Calculated properties

Compound, Symmetry, Theory, Real permittivity ε′ at 633 nm, Imaginary part of the dielectric function at 633 nm
cubic trivanadium silicide, -, DFT-r2SCAN, 0.95, 32
Bi3Se4, "R-3m, rhombohedral", r2SCAN+rVV10, 23, 12
Ca2NiO4, I4/mmm, r2SCAN+U, 3.0, 2.7
Ga5Mn2Nb, "I4/mmm, tetragonal", DFT-r2SCAN, 4.3, 26